Computed values

[HSE] tetragonal Cd2TeSe (space group #115), Li substituting for Cd: (0/-1) level relative to the valence band maximum = 0.06 eV, (0/-1) level's depth below the conduction band minimum = 1.29 eV
[r2SCAN with HSE06 band edges] sulvanite-type TaCu3S4, W substituting for Ta: (+1/0) level relative to the valence band maximum = 1.82 eV, (+1/0) level's depth below the conduction band minimum = 1.09 eV, (0/-1) level relative to the valence band maximum = 2.66 eV, (0/-1) level's depth below the conduction band minimum = 0.26 eV
[HSE] Ca2Ge (space group Pnma), interstitial Ca (remark: further charges may be stable): (+2/+1) level relative to the valence band maximum = 0.71 eV, (+2/+1) level's depth below the conduction band minimum = 0.03 eV, (+1/0) level relative to the valence band maximum = 0.74 eV, (+1/0) level's depth below the conduction band minimum = 0.00 eV
[r2SCAN+rVV10 with HSE06 band edges] orthorhombic TiBa2S4 (space group #62), La substituting for Ba, site 4c at 0.02 0.25 0.17 (remark: further charges may be stable): (+1/0) level relative to the valence band maximum = 2.48 eV, (+1/0) level's depth below the conduction band minimum = 0.47 eV
[HSE] rhombohedral InCdPS (space group #160), O substituting for P: (+1/0) level relative to the valence band maximum = 1.49 eV, (+1/0) level's depth below the conduction band minimum = 0.09 eV
[r2SCAN with HSE06 band edges] orthorhombic Ca3SiO (space group #74), Ho substituting for Ca, site 4e at 0 0.25 0.04 (remark: further charges may be stable; 4f levels left out): (+1/0) level relative to the valence band maximum = 0.59 eV, (+1/0) level's depth below the conduction band minimum = 0.00 eV
[r2SCAN+rVV10 with HSE06 band edges] tellurobismuthite (Bi2Te3), F substituting for Te, site 3a at 0 0 0: (+1/-1) level relative to the valence band maximum = 0.65 eV, (+1/-1) level's depth below the conduction band minimum = 0.20 eV
[HSE] triclinic BaS2O7 (space group #2), Ba monovacancy (remark: further charges may be stable; From another starting structure this defect rearranged the whole cell, so a lower form exists, its energies are upper limits, and its levels may be wrong): (-1/-2) level relative to the valence band maximum = 1.60 eV, (-1/-2) level's depth below the conduction band minimum = 5.42 eV
[DD-RSH-CAM] chalcopyrite SnMgP2, P monovacancy: (+3/+1) level relative to the valence band maximum = 0.11 eV, (+3/+1) level's depth below the conduction band minimum = 2.14 eV, (+1/0) level relative to the valence band maximum = 1.02 eV, (+1/0) level's depth below the conduction band minimum = 1.22 eV, (0/-1) level relative to the valence band maximum = 1.37 eV, (0/-1) level's depth below the conduction band minimum = 0.88 eV
[r2SCAN with HSE06 band edges] CrVO4-type VInO4, Sn substituting for In: (+1/0) level relative to the valence band maximum = 3.81 eV, (+1/0) level's depth below the conduction band minimum = 0.90 eV, (0/-1) level relative to the valence band maximum = 3.91 eV, (0/-1) level's depth below the conduction band minimum = 0.80 eV
[DD-RSH-CAM] SrZrF6 (space group Cmme), interstitial Sr (remark: further charges may be stable): (+2/+1) level relative to the valence band maximum = 9.44 eV, (+2/+1) level's depth below the conduction band minimum = 3.14 eV
[HSE] Ca3AlP3 (space group Pnma), P vacancy, site 4c at 0.24 0.25 0.63 (remark: further charges may be stable): (+3/+2) level relative to the valence band maximum = 0.30 eV, (+3/+2) level's depth below the conduction band minimum = 1.26 eV, (+2/+1) level relative to the valence band maximum = 0.50 eV, (+2/+1) level's depth below the conduction band minimum = 1.06 eV, (+1/0) level relative to the valence band maximum = 1.54 eV, (+1/0) level's depth below the conduction band minimum = 0.02 eV
[HSE] monoclinic ZrO2 (space group #14), Ga substituting for Zr complexed with Mg substituting for Zr (remark: the host may rearrange around Ga_Zr–Mg_Zr(0); the host may rearrange around Ga_Zr–Mg_Zr(-1)): (0/-1) level relative to the valence band maximum = 0.96 eV, (0/-1) level's depth below the conduction band minimum = 4.25 eV
[HSE] monoclinic Mg3Ba2F10 (space group #12), S substituting for F, site 4i at 0.37 0 0.26 (remark: further charges may be stable): (+3/+2) level relative to the valence band maximum = 2.23 eV, (+3/+2) level's depth below the conduction band minimum = 7.26 eV, (+2/+1) level relative to the valence band maximum = 2.57 eV, (+2/+1) level's depth below the conduction band minimum = 6.91 eV, (+1/0) level relative to the valence band maximum = 3.31 eV, (+1/0) level's depth below the conduction band minimum = 6.17 eV
[HSE] hexagonal Ba3Te2O9 (space group #194), F substituting for O, site 12k at 0.16 0.33 0.09: (+1/-1) level relative to the valence band maximum = 2.78 eV, (+1/-1) level's depth below the conduction band minimum = 1.71 eV
[HSE] tetragonal Zn2TeSe (space group #122), Dy substituting for Zn (remark: 4f levels left out): (+1/0) level relative to the valence band maximum = 2.27 eV, (+1/0) level's depth below the conduction band minimum = 0.02 eV
[HSE] monoclinic RuBiSe (space group #14), Bi monovacancy (remark: further charges may be stable): (0/-1) level relative to the valence band maximum = 0.44 eV, (0/-1) level's depth below the conduction band minimum = 0.50 eV, (-1/-2) level relative to the valence band maximum = 0.83 eV, (-1/-2) level's depth below the conduction band minimum = 0.11 eV
[HSE] monoclinic AgRb2As3Se6 (space group #14), As monovacancy, site 4e at 0.39 0.16 0.51: (+1/-1) level relative to the valence band maximum = 0.98 eV, (+1/-1) level's depth below the conduction band minimum = 1.16 eV, (-1/-3) level relative to the valence band maximum = 1.59 eV, (-1/-3) level's depth below the conduction band minimum = 0.55 eV
[HSE] cubic Hg3Se2Cl2 (space group #199), Se monovacancy: (+2/0) level relative to the valence band maximum = 1.69 eV, (+2/0) level's depth below the conduction band minimum = 1.20 eV, (0/-2) level relative to the valence band maximum = 2.69 eV, (0/-2) level's depth below the conduction band minimum = 0.20 eV
[HSE] CaZnO2 (space group Pna21), Ca vacancy: (-1/-2) level relative to the valence band maximum = 1.38 eV, (-1/-2) level's depth below the conduction band minimum = 2.46 eV
[DD-RSH-CAM] monoclinic Ta2O9Te2 (space group #14), O monovacancy, site 4e at 0.28 0.07 0.91 (remark: further charges may be stable): (+2/0) level relative to the valence band maximum = 3.61 eV, (+2/0) level's depth below the conduction band minimum = 2.25 eV
[DD-RSH-CAM] tetragonal AlInCu2Te4 (space group #82), N substituting for Te: (0/-1) level relative to the valence band maximum = 0.05 eV, (0/-1) level's depth below the conduction band minimum = 1.85 eV
[r2SCAN with HSE06 band edges] orthorhombic CaGaO4B (space group #37), B monovacancy: (-1/-2) level relative to the valence band maximum = 3.78 eV, (-1/-2) level's depth below the conduction band minimum = 2.07 eV, (-2/-3) level relative to the valence band maximum = 4.39 eV, (-2/-3) level's depth below the conduction band minimum = 1.46 eV
[DD-RSH-CAM] monoclinic CdMg2Se3 (space group #9), Al substituting for Mg, site 4a at 0 0.08 0: (+1/0) level relative to the valence band maximum = 3.62 eV, (+1/0) level's depth below the conduction band minimum = 0.05 eV
[HSE] Pd(IO3)2 (space group Pbca), interstitial Li (remark: further charges may be stable): (+1/0) level relative to the valence band maximum = 2.13 eV, (+1/0) level's depth below the conduction band minimum = 0.73 eV
[HSE] monoclinic Zn2MgTe3 (space group #9), Li substituting for Zn, site 4a at 0.0 0.25 0.5: (0/-1) level relative to the valence band maximum = 0.08 eV, (0/-1) level's depth below the conduction band minimum = 2.51 eV
[r2SCAN with HSE06 band edges] triclinic NbBi3O7 (space group #2), O monovacancy, site 2i at 0.28 0.04 0.43 (remark: further charges may be stable; By its imaginary polar vibration the perfect crystal would distort at 0 K, and these numbers are for the undistorted form): (+2/0) level relative to the valence band maximum = 2.70 eV, (+2/0) level's depth below the conduction band minimum = 0.81 eV
[DD-RSH-CAM] orthorhombic La3BO3N2 (space group #62), O-on-N antisite, site 4c at 0.23 0.25 0.53: (+1/0) level relative to the valence band maximum = 2.67 eV, (+1/0) level's depth below the conduction band minimum = 0.01 eV
[r2SCAN with HSE06 band edges] brannerite-type V2ZnO6, Ni substituting for Zn: (+1/0) level relative to the valence band maximum = 1.06 eV, (+1/0) level's depth below the conduction band minimum = 2.76 eV, (0/-1) level relative to the valence band maximum = 3.21 eV, (0/-1) level's depth below the conduction band minimum = 0.60 eV
[HSE] trigonal YOF, O-on-F antisite (remark: further charges may be stable): (+2/+1) level relative to the valence band maximum = 0.66 eV, (+2/+1) level's depth below the conduction band minimum = 5.98 eV, (+1/-1) level relative to the valence band maximum = 1.62 eV, (+1/-1) level's depth below the conduction band minimum = 5.02 eV
[PBE0] w-AlN, Ti substituting for Al: (+1/0) level relative to the valence band maximum = 3.93 eV, (0/-1) level relative to the valence band maximum = 5.33 eV
[HSE] monoclinic Al2InSb3 (space group #9), Sb-on-Al antisite, site 4a at 0.0 0.42 1.0: (+2/+1) level relative to the valence band maximum = 0.60 eV, (+2/+1) level's depth below the conduction band minimum = 1.02 eV, (+1/0) level relative to the valence band maximum = 1.00 eV, (+1/0) level's depth below the conduction band minimum = 0.62 eV, (0/-1) level relative to the valence band maximum = 1.54 eV, (0/-1) level's depth below the conduction band minimum = 0.08 eV